{"formula": "RaMgF4", "sg": "No. 36", "xc": "r2SCAN", "E_above_hull [meV per atom]": 7, "crystal binding energy relative to isolated atoms [eV per atom]": 5.08, "crystallographic density Dx [g/cm3]": 6.07, "SOC-corrected formation energy [eV per atom]": -3.966}
{"formula": "KLiIrCl6", "sg": "P-31c", "xc": "r2SCAN+rVV10", "E_above_hull [meV per atom]": 49, "crystal binding energy relative to isolated atoms [eV per atom]": 3.35, "crystallographic density Dx [g/cm3]": 3.23, "SOC-corrected formation energy [eV per atom]": -1.375, "cohesive energy per atom with spin-orbit coupling (SOC) [eV per atom]": 3.27}
{"formula": "La2CuSnO6", "sg": "P21/m", "xc": "r2SCAN", "E_above_hull [meV per atom]": 19, "crystal binding energy relative to isolated atoms [eV per atom]": 5.82, "crystallographic density Dx [g/cm3]": 7.07, "SOC-corrected formation energy [eV per atom]": -2.610}
{"formula": "C4H2N2O2STl2", "sg": "No. 14", "xc": "r2SCAN+rVV10", "E_above_hull [meV per atom]": 117, "crystal binding energy relative to isolated atoms [eV per atom]": 4.92, "crystallographic density Dx [g/cm3]": 5.12, "SOC-corrected formation energy [eV per atom]": -0.391}